DFT results

Ti₂TaGe₆ (#21); r2SCAN meta-GGA; C11: 284 GPa; C12: 51.0 GPa; C13: 59.7 GPa; C22: 286 GPa; C23: 54.8 GPa; C33: 359 GPa
Ba₂NF (#164); r2SCAN meta-GGA; C11: 86.1 GPa; C12: 48.0 GPa; C13: 21.6 GPa; C33: 102 GPa; C44: 17.2 GPa; C14: 2.7 GPa
La₃NS₃ (#62); r2SCAN meta-GGA; C44: 40.4 GPa; C55: 31.7 GPa; C66: 26.6 GPa
ZnRuTaO₆ (#102); r2SCAN meta-GGA; C11: 251 GPa; C12: 182 GPa; C13: 155 GPa; C33: 395 GPa; C44: 85.8 GPa; C66: 177 GPa
BiF₅ (#15); r2SCAN+rVV10; C44: 12.6 GPa; C55: 18.1 GPa; C66: 9.4 GPa; C15: -5.1 GPa; C25: 2.4 GPa; C35: -21.2 GPa
CaSiF₆·2H₂O (#14); r2SCAN meta-GGA; C11: 70.7 GPa; C12: 25.2 GPa; C13: 26.7 GPa; C22: 83.2 GPa; C23: 35.5 GPa; C33: 72.9 GPa
Pd₈SnAs₂ (#2); r2SCAN meta-GGA; C24: -1.5 GPa; C25: -3.7 GPa; C26: 5.9 GPa; C34: 2.2 GPa; C35: 5.7 GPa; C36: -6.7 GPa
Pd₆Ge₂Sb (#189); r2SCAN meta-GGA; C11: 218 GPa; C12: 147 GPa; C13: 138 GPa; C33: 139 GPa; C44: 65.0 GPa
C₇H₁₅NO₃ (#4); r2SCAN+rVV10; C46: 2.6 GPa
Ca₂Ti₆O₁₁N₂ (#8); r2SCAN meta-GGA; C44: 70.5 GPa; C55: 43.9 GPa; C66: 42.5 GPa; C15: 3.6 GPa; C25: 5.5 GPa; C35: 16.0 GPa
BaSr2Ir (Cmcm); r2SCAN+rVV10; C44: 8.0 GPa; C55: 14.6 GPa; C66: 10.8 GPa
Sc₂ZnSe (#63); r2SCAN meta-GGA; C11: 119 GPa; C12: 40.0 GPa; C13: 80.8 GPa; C22: 178 GPa; C23: 44.5 GPa; C33: 128 GPa
SrGa2Te4 (I422); r2SCAN+rVV10; C11: 42.8 GPa; C12: 21.6 GPa; C13: 16.5 GPa; C33: 75.3 GPa; C44: 20.7 GPa; C66: 19.5 GPa
Y₄NiRh₃ (#47); r2SCAN meta-GGA; C11: 161 GPa; C12: 85.4 GPa; C13: 84.0 GPa; C22: 157 GPa; C23: 80.8 GPa; C33: 158 GPa
Bi₆ZnO₄(AsO₄)₄ (#1); r2SCAN meta-GGA; C44: 46.4 GPa; C55: 37.4 GPa; C66: 23.3 GPa; C14: 9.8 GPa; C15: -18.0 GPa; C16: -0.3 GPa
La₇CoPt₄ (#8); r2SCAN meta-GGA; C46: 2.4 GPa
Sc₅Bi₄Se (#139); r2SCAN+rVV10; C11: 116 GPa; C12: 63.6 GPa; C13: 25.1 GPa; C33: 158 GPa; C44: 28.5 GPa; C66: 67.5 GPa
YMgRh (#62); r2SCAN meta-GGA; C11: 131 GPa; C12: 73.6 GPa; C13: 54.3 GPa; C22: 115 GPa; C23: 76.4 GPa; C33: 124 GPa
AgSeS (#10); r2SCAN meta-GGA; C46: -0.6 GPa
LiNbO3-type ZnTiO3 (R3c); r2SCAN meta-GGA; C11: 341 GPa; C12: 171 GPa; C13: 122 GPa; C33: 270 GPa; C44: 68.9 GPa; C14: 11.9 GPa
double perovskite Ba₂MnWO₆; r2SCAN+U; C11: 208 GPa; C12: 98.4 GPa; C44: 79.1 GPa
Pt₂SnSe₆ (#12); r2SCAN+rVV10; C44: 47.1 GPa; C55: 14.2 GPa; C66: 11.6 GPa; C15: 1.7 GPa; C25: 2.9 GPa; C35: 17.3 GPa
CaZn₂TeO₆ (#146); r2SCAN meta-GGA; C15: 19.3 GPa
HoPd₂Si (#62); r2SCAN meta-GGA; C11: 193 GPa; C12: 114 GPa; C13: 106 GPa; C22: 244 GPa; C23: 95.5 GPa; C33: 197 GPa
SrMoO₃ (#11); r2SCAN+U; C11: 277 GPa; C12: 102 GPa; C13: 147 GPa; C22: 293 GPa; C23: 130 GPa; C33: 266 GPa
LaRhSb (#62); r2SCAN meta-GGA; C44: 44.7 GPa; C55: 41.9 GPa; C66: 42.7 GPa
wolframite-type ScTaO₄; r2SCAN meta-GGA; C46: -19.1 GPa
Ba₃CaMo₂O₉ (#5); r2SCAN+U; C44: 74.8 GPa; C55: 77.9 GPa; C66: 70.5 GPa; C15: -10.0 GPa; C25: 12.1 GPa; C35: 3.0 GPa
Pd5Pt4Ga4 (I4/m); r2SCAN meta-GGA; C11: 210 GPa; C12: 135 GPa; C13: 161 GPa; C33: 266 GPa; C44: 57.3 GPa; C66: 43.0 GPa
TiMnFe2Ir2Al2 (C2); r2SCAN meta-GGA; C46: -0.1 GPa
Na₄GeSe₄·14H₂O (#5); r2SCAN+rVV10; C46: -0.2 GPa
Li₄WO₅ (#2); r2SCAN meta-GGA; C11: 225 GPa; C12: 29.3 GPa; C13: 42.5 GPa; C22: 195 GPa; C23: 42.4 GPa; C33: 212 GPa